DFT results

- CMn₃Zn [Pm3̄m], +2.4% biaxial strain in the (110) plane: PBEsol+DMFT calculated band gap 0.00 eV
- Cs2LiBiBr6 [Fm-3m]: SCAN+rVV10 calculated band gap 3.17 eV
- MgSc2O [R-3m]: HSE12s calculated band gap 0.00 eV
- HgGeS [P21/m]: G0W0 with spin-orbit coupling calculated band gap 0.75 eV
- AuYb [Pm3̄m]: DFT-r2SCAN calculated band gap 0.00 eV
- BH₃NaO₁₀P₂V [C2/c]: DFT-HSE06 calculated band gap 3.48 eV
- Sc2SbS7 [C2]: r2SCAN+rVV10 calculated band gap 0.94 eV
- La₂NiZn [Amm2], at 3 GPa: DFT-HSE06 calculated band gap 0.00 eV
- Ag₂Co₂In₃Sb₃ [P3m1]: HSEsol+SOC calculated band gap 0.00 eV
- CoRuTa₄ [I422]: DFT-r2SCAN calculated band gap 0.00 eV
- Ga₂SSe [P6₃mc]: HSE06+D3 calculated band gap 1.92 eV
- Al₂PtRu₂Ti [Cmmm]: r2SCAN+rVV10 calculated band gap 0.00 eV
- CrRh2 [Cm]: DFT-PBEsol calculated band gap 0.00 eV
- CsKMoSe4 [P21/m]: DFT-HSE06 calculated band gap 1.76 eV
- C₃Hf₄Pd [R3̄m]: DFT-r2SCAN calculated band gap 0.00 eV
- Rb2BaHg2Se4 [C2/m]: DFT-HSE06 calculated band gap 1.68 eV
- BMnO₄Pb [Pnma]: r2SCAN+U calculated band gap 0.88 eV
- (100)-oriented Nb₅TaW₂ surface [I4/mmm], 9.1 Å film: DFT-HSE06 calculated band gap 0.00 eV
- Rb3Rh2I9 [P63/mmc], start: r²SCAN: GW (G0W0@r2SCAN) calculated band gap 2.39 eV
- NpO₈P₂Rb₂ [P3̄]: DFT-r2SCAN calculated band gap 2.00 eV
- Cr₂Na₃PaS₆ [C2/m]: DFT-HSE06 calculated band gap 0.82 eV
- GeSiTi [Imm2]: HISS calculated band gap 0.00 eV
- CaIr2SiGe [I4mm]: DFT-HSE06 calculated band gap 0.00 eV
- Br₆CsIn₂La [R3]: DFT-HSE06 calculated band gap 3.92 eV